{"formula": "Cs3LiZnGaSb3", "sg": "P-6", "xc": "HSE06+D3", "theoretical bandgap energy [eV]": 1.4}
{"formula": "monoclinic Li₂MgPdO₄", "sg": "No. 10", "xc": "hybrid DFT (HSE06)", "theoretical bandgap energy [eV]": 2.5}
{"formula": "SrMg2Si2", "sg": "I4/mmm", "case": "on the lattice of BaMg2Si2", "xc": "SCAN+rVV10", "theoretical bandgap energy [eV]": 0.0}
{"formula": "orthorhombic Zr₅Sc₃Si", "sg": "No. 42", "xc": "hybrid DFT (HSE06)", "theoretical bandgap energy [eV]": 0.0}
{"formula": "Lu2CdSe4", "sg": "Fd-3m", "case": "start: r²SCAN", "xc": "GW (G₀W₀@r2SCAN)", "theoretical bandgap energy [eV]": 2.0}
{"formula": "triclinic Rh₄Ir₆NiRu", "sg": "No. 2", "xc": "HSE12s", "theoretical bandgap energy [eV]": 0.0}
{"formula": "tetragonal MoNiGe₂", "sg": "No. 99", "case": "keeping the MoNiCu₂ lattice", "xc": "DFT (r2SCAN)", "theoretical bandgap energy [eV]": 0.0}
{"formula": "orthorhombic CsLiPuSe₃", "sg": "No. 63", "xc": "r2SCAN+rVV10", "theoretical bandgap energy [eV]": 0.4}
{"formula": "tetragonal Li₂HgBr₄", "sg": "No. 111", "xc": "PBEsol+U+D3(BJ)-ATM", "theoretical bandgap energy [eV]": 2.0}
{"formula": "orthorhombic KSbClF₃", "sg": "No. 61", "xc": "G0W0 with spin-orbit coupling", "theoretical bandgap energy [eV]": 7.4}
{"formula": "trigonal Sr₃Bi₂", "sg": "No. 164", "xc": "HSEsol", "theoretical bandgap energy [eV]": 0.6}
{"formula": "monoclinic NaSrBiO₃", "sg": "No. 11", "xc": "hybrid DFT (HSE06)", "theoretical bandgap energy [eV]": 3.3}
{"formula": "monoclinic Li₁₁MgNi₄Ag₂", "sg": "No. 8", "xc": "hybrid DFT (HSE06)", "theoretical bandgap energy [eV]": 0.0}
{"formula": "monoclinic Sr₂Cu₂ThS₅", "sg": "No. 12", "xc": "DD-r2SCANH with spin-orbit coupling", "theoretical bandgap energy [eV]": 2.1}
{"formula": "tetragonal Mg₃ZnN₂O", "sg": "No. 123", "xc": "DFT (PBEsol)", "theoretical bandgap energy [eV]": 0.4}
{"formula": "monoclinic ordered Ga₀.₅Al₀.₅Sb", "sg": "No. 10", "xc": "hybrid DFT (HSE06)", "theoretical bandgap energy [eV]": 0.4}
{"formula": "WCrPt6", "sg": "Pmm2", "xc": "hybrid DFT (HSE06)", "theoretical bandgap energy [eV]": 0.0}
{"formula": "MgPbBr4", "sg": "P2/m", "xc": "HSE06+D3", "theoretical bandgap energy [eV]": 3.8}
{"formula": "tetragonal Sr₃AsClBr₂", "sg": "No. 123", "xc": "hybrid DFT (HSE06)", "theoretical bandgap energy [eV]": 2.3}
{"formula": "monoclinic CsTlCoBr₄", "sg": "No. 11", "xc": "r2SCAN+U+rVV10", "theoretical bandgap energy [eV]": 2.9}
{"formula": "monoclinic InAlNbTe₅", "sg": "No. 4", "case": "without spin polarization", "xc": "r2SCAN+rVV10", "theoretical bandgap energy [eV]": 0.0}
{"formula": "tetragonal ordered Hf₀.₈₇₅Zr₀.₁₂₅O₂", "sg": "No. 119", "xc": "hybrid DFT (HSE06)", "theoretical bandgap energy [eV]": 6.2}
{"formula": "monoclinic Li₂Mg₃TiO₆", "sg": "No. 12", "xc": "hybrid DFT (HSE06)", "theoretical bandgap energy [eV]": 4.8}
{"formula": "hexagonal Mn₄SnC₂As", "sg": "No. 187", "xc": "DFT (r2SCAN)", "remark": "not the ground state", "theoretical bandgap energy [eV]": 0.0}
{"formula": "BaNiUSe3", "sg": "Cmcm", "xc": "hybrid DFT (HSE06)", "remark": "HSE06 closes the semilocal gap, though in our runs on magnetic salts it nearly always widened so narrow a gap, so its electrons may have settled in another state", "theoretical bandgap energy [eV]": 0.0}
{"formula": "cubic La₃In₂Ga₃O₁₂", "sg": "No. 230", "xc": "hybrid DFT (HSE06)", "theoretical bandgap energy [eV]": 4.5}
{"formula": "triclinic C₆H₈F₅NS", "sg": "No. 2", "xc": "hybrid DFT (HSE06)", "theoretical bandgap energy [eV]": 5.0}
{"formula": "TiGe3C4", "sg": "R3m", "case": "on the lattice of TiSi3C4", "xc": "HSEsol", "theoretical bandgap energy [eV]": 1.5}
{"formula": "SrPa(BO3)2", "sg": "R-3", "xc": "hybrid DFT (HSE06)", "theoretical bandgap energy [eV]": 3.0}
{"formula": "rhombohedral TlYSe₂", "sg": "No. 166", "xc": "hybrid DFT (HSE06)", "theoretical bandgap energy [eV]": 1.8}
{"formula": "orthorhombic K₃MoO(SH)S₃", "sg": "No. 31", "xc": "r2SCAN+rVV10", "theoretical bandgap energy [eV]": 2.1}
{"formula": "BaCaAg2Zn2", "sg": "P-3m1", "xc": "DFT (LDA)", "theoretical bandgap energy [eV]": 0.0}